Simulation summary

## CsAu (space group Pm-3m)
optB88-vdW results
cell volume: 75.12 Å³
number of formula units Z: 1

## hexagonal CsW3O9 (space group P6/mmm, hexagonal)
PET-OMat-S (machine-learned potential) results
volume of the unit cell: 191.6 Å³
number of atoms in the cell: 13

## L10 VIr (space group P4/mmm, tetragonal)
DFT-HSE06 results
unit-cell volume (Z = 1): 26.87 Å³

## monoclinic Ge4Sn (space group C2/m, monoclinic)
DFT-r2SCAN results
conventional cell volume: 502.1 Å³
number of formula units Z: 4

## tetragonal Ta6PdAu (space group P4/mmm, tetragonal)
DFT-PBEsol results
cell volume (Z = 2): 274.8 Å³

## hexagonal PbSi4O9 (space group P-6c2, hexagonal)
DFT-r2SCAN results
cell volume V (Z = 2): 335.8 Å³

## orthorhombic MgTe (space group Cmc2_1, orthorhombic)
DFT-HSE06 results
volume of the unit cell: 269.5 Å³
number of atoms in the cell: 8

## monoclinic GaScSi2O7 (space group C2, monoclinic)
DFT-PBE results
cell volume (Z = 2): 245.9 Å³
volume per atom: 11.18 Å³

## rhombohedral AgCrSe2 (space group R3m, rhombohedral)
DFT-PBE results
volume of the conventional unit cell (hexagonal axes): 257.2 Å³
number of atoms in the cell: 12
volume per atom: 21.43 Å³

## Ti6Nb4Al3Sn3 (space group P-62m)
DFT-r2SCAN results
unit-cell volume (Z = 1): 296.3 Å³
volume per atom: 18.52 Å³

## Y8Ge3AsS4 (space group R-3m)
DFT-r2SCAN results
volume of the unit cell (hexagonal axes): 1128 Å³
number of formula units Z: 3

## CoPt2NiSi4 (space group Pm)
DFT (LDA) results
cell volume V (8 atoms): 104.3 Å³

## orthorhombic MgHg2SSe2 (space group Cmc2_1, orthorhombic)
DFT-r2SCAN results
volume of the conventional unit cell (Z = 4): 650.7 Å³
volume per atom: 27.11 Å³

## orthorhombic CuNi3Al4 (space group Cmmm, orthorhombic)
r2SCAN-L results
volume of the conventional unit cell (Z = 2): 193.0 Å³

## hexagonal CaSe (space group P6_3/mmc, hexagonal)
DFT-r2SCAN results
unit cell volume (4 atoms): 105.9 Å³

## HfVTi2O8 (space group P2)
DFT-PBEsol results
conventional cell volume (12 atoms): 141.3 Å³
volume per atom: 11.78 Å³

## rhombohedral Sn4PbSi3 (space group R3m, rhombohedral)
optB88-vdW results
unit-cell volume (hexagonal axes, Z = 3): 742.3 Å³
volume per atom: 30.93 Å³

## wurtzite SiC
TM results
volume of the conventional unit cell (4 atoms): 41.02 Å³

## trigonal ordered ZnS0.5Te0.5 (space group P3m1, trigonal)
Stillinger-Weber (force field) results
unit cell volume: 192.9 Å³
number of atoms in the cell: 8

## monoclinic Cd2SrWO6 (space group C2/m, monoclinic)
PET-OMAD-S+D3(BJ) (machine-learned potential) results
unit-cell volume: 268.6 Å³
number of atoms in the cell: 20

## orthorhombic Sr2Nb2O7 (space group Cmc2_1, orthorhombic)
HSEsol results
unit cell volume: 594.4 Å³
number of atoms in the cell: 44

## tetragonal LaInTe (space group P4/nmm, tetragonal)
r2SCAN+rVV10 results
volume of the conventional unit cell: 184.0 Å³
number of formula units Z: 2

## andalusite (Al2SiO5)
rigid-ion Morse (force field) results
unit cell volume: 336.9 Å³
number of atoms in the cell: 32

## tetragonal ordered Hg0.8Cd0.2Te (space group I-4m2, tetragonal)
r2SCAN+rVV10 results
conventional cell volume: 694.4 Å³
number of atoms in the cell: 20

## monoclinic TiTaC2 (space group P2/m, monoclinic)
PET-OMAD-S (machine-learned potential) results
cell volume: 125.1 Å³
number of atoms in the cell: 12

## Na2Ti6O13 (space group C2/m)
r2SCAN+D4 results
cell volume V: 508.2 Å³
number of formula units Z: 2

## rhombohedral Li2Cd2PSb (space group R3m, rhombohedral)
DFT-PBEsol results
unit cell volume (hexagonal axes): 383.0 Å³
number of formula units Z: 3

## cubic CuZnP (space group F-43m, cubic)
DFT-r2SCAN results
conventional cell volume (12 atoms): 178.3 Å³

## orthorhombic SrCaPb (space group Pnma, orthorhombic)
DFT-PBE results
unit cell volume (12 atoms): 437.3 Å³
volume per atom: 36.44 Å³

## rhombohedral CaSiF6 (space group R-3, rhombohedral)
DFT-r2SCAN results
conventional cell volume (hexagonal axes): 323.8 Å³
number of formula units Z: 3

## Sc6As5Se (space group C2/m)
DFT-HSE06 results
cell volume: 488.9 Å³
number of formula units Z: 2

## triclinic K6B2AsP3 (space group P1, triclinic)
DFT-r2SCAN results
unit-cell volume (Z = 1): 354.0 Å³